Simulation summary

When holes in wurtzite beryllium telluride (P6_3mc) is calculated with r2SCAN + SOC, the highest power factor normalised by the relaxation time at 300 K with a Seebeck coefficient of magnitude no less than 100 microvolts per K is 3.1 ×10¹⁰ W/(m K² s).

We ran HSE06 + SOC on n-type conduction in double perovskite Ca2GaTaO6 and found that its peak thermoelectric power factor per relaxation time at 300 K is 10 ×10¹⁰ W/(m K² s), its peak thermoelectric power factor per relaxation time at 600 K is 20 ×10¹⁰ W/(m K² s) and its peak thermoelectric power factor per relaxation time at 900 K is 22 ×10¹⁰ W/(m K² s).

When n-type conduction in calcium zirconium titanium oxide Ca2ZrTiO6 (P2_1/c) is calculated with r2SCAN + SOC, the peak thermoelectric power factor per relaxation time at 300 K is 29 ×10¹⁰ W/(m K² s), the peak thermoelectric power factor per relaxation time at 600 K is 61 ×10¹⁰ W/(m K² s) and the peak thermoelectric power factor per relaxation time at 900 K is 82 ×10¹⁰ W/(m K² s).

When holes in ordered CdTe0.5S0.5 (R3m) is calculated with r2SCAN + SOC (remark: The undoped crystal's own electrons and holes change the coefficient by 10 μV/K or more up to 10¹⁹ per cm³ at 600 K and up to 10¹⁹ at 900 K, and the second set's often at heavier doping and lower temperature too. Those values, of which some even have their sign reversed, hang on the gap, and on giving electrons and holes the same relaxation time. r2SCAN usually makes a gap too narrow. HSE06 gives these bands a gap of 0.59 eV), the peak thermoelectric power factor per relaxation time at 300 K is 4.7 ×10¹⁰ W/(m K² s), the peak thermoelectric power factor per relaxation time at 600 K is 11 ×10¹⁰ W/(m K² s) and the peak thermoelectric power factor per relaxation time at 900 K is 16 ×10¹⁰ W/(m K² s).